crystal  symmetry  functional  result
Li₃BrCl₂  Imm2  DFT (r2SCAN)  cell volume V (Z = 2) 262.5 Å³
MoW₂N₆  C222  optB88-vdW  volume of the conventional unit cell 379.5 Å³; number of atoms in the cell 18; volume per atom 21.08 Å³